Simulation summary

Crystal & Space group & System & Theory & Remark & Result \\
\hline
Na$_3$Sn$_2$ClF$_6$ & R$\bar{3}$c, no. 167 & structure from r2SCAN relaxation & CAM-B3LYP & - & calculated smallest direct gap 7.41 eV \\
Lu2Ge2O7 & P-1 & Al on Ge's site, site 2i at 0.3 0.33 0.73 & r²SCAN with HSE06 band edges & further charges may be stable & photoluminescence linewidth at room temperature for recombination of a conduction-band electron with the defect in charge state 0 0.68 eV \\
Fe$_3$Co & I4/mmm, no. 139 & - & r2SCAN & - & calculated E$_g$ 0.0 eV \\
Pt$_2$PTe$_2$ & P6$_3$/mmc, no. 194 & - & r²SCAN+rVV10 & - & mean imaginary dielectric constant ε₂ due to interband transitions at wavelengths of 800 to 2500 nm 48 \\
NaTbO$_2$ & R$\bar{3}$m, no. 166 & - & rMS-RPBEl & - & formation energy from the elements -2.7 eV/atom \\
Y$_6$Ru$_5$Pt & Immm, no. 71 & - & r2SCAN & - & bare conduction-electron plasma energy E$_p$ 5.67 eV; minimum principal-axis bare plasma energy ħω_p,min 5.23 eV; energy of the lowest-lying plasmon 11.45 eV; −Re(ε)/Im(ε) at a wavelength of 633 nm 0.34; solar energy absorption of an opaque layer 40 %; T$_{lum}$ (film thickness 10 nm) 40 % \\
Ga$_3$AlN$_2$P$_2$ & R3m, no. 160 & - & PBEsol & - & DOS within ~0.4 eV of E$_F$ 0.083 states/eV per atom; G$_{VRH}$ 53.95 GPa; modulus of elasticity (Hill average) 139.2 GPa; elastic constant C$_{11}$ 178.4 GPa; elastic constant C$_{12}$ 72.77 GPa; elastic constant C$_{13}$ 62.49 GPa \\
potassium strontium fluorocarbonate & P$\bar{6}$m2, no. 187 & - & r2SCAN & - & bulk/shear modulus ratio 2.09; v$_l$ 5.18 km s⁻¹; S-wave velocity V$_S$ 2.80 km s⁻¹; mean acoustic wave velocity 3.12 km s⁻¹; θ$_D$ 369 K; κ$_{ph}$,min 0.94 W m⁻¹ K⁻¹ \\